Calculated properties

The 193Ir Mössbauer spectrum of SrCaLa2Ir (P4/mmm) was studied in r2SCAN meta-GGA, where its Ir Mössbauer shift δ (w.r.t. Ir metal) equals 3.55 mm/s.

193Ir Mössbauer spectroscopy of Ir1 Mn1 Ti2 (Fm-3m, #225) was studied in r2SCAN meta-GGA, where its Ir Mössbauer shift δ (w.r.t. Ir metal) equals 2.12 mm/s and its quadrupolar splitting for Ir equals 0.00 mm/s.

Within r2SCAN meta-GGA, the 193Ir Mössbauer spectrum of Ba3Ir2NbO9 (P63/mmc) is found to have an Ir Mössbauer shift δ (w.r.t. Ir metal) of -1.48 mm/s.

Within r2SCAN meta-GGA, 193Ir Mössbauer spectroscopy of Ir1 Ni1 Zn1 Zr1 (I-4m2, #119) is found to have an Ir Mössbauer shift δ (w.r.t. Ir metal) of 0.85 mm/s.